* Ba2CaB2N4 (#166): r2SCAN+rVV10 unit-cell volume (hexagonal axes) 1361 Å³, number of formula units Z 9
* Y2Se2S (Pmmm): HSE06 unit-cell volume 284.9 Å³, number of atoms in the cell 10